First-principles data

Compound  Symmetry  System  Theory  Phonon frequency below which 50% of the heat is carried for a grain size of 100 nm [1/cm]  Phonon frequency below which 90% of the heat is carried for a grain size of 100 nm [1/cm]
MgFeCr$_4$O$_8$  #8  600 K  r2SCAN+U  94  325
BaZn3Sn4O12  Im-3  at 300 K  r2SCAN  95  245
Ca$_2$YW$_2$O$_8$(AsO$_4$)  #88  600 K  r2SCAN  66  384
monoclinic dibarium magnesium disilicate  -  300 K  r2SCAN  66  437
half-Heusler LiCdAs  F-43m  at 300 K  r2SCAN  49  74
Sr3Te2Se  P-3m1  at 300 K  r2SCAN+rVV10  68  112
Sr$_3$ScCrO$_6$  #167  600 K  r2SCAN+U  103  346
AlOCl  Pca21  at 600 K  r2SCAN+rVV10  274  448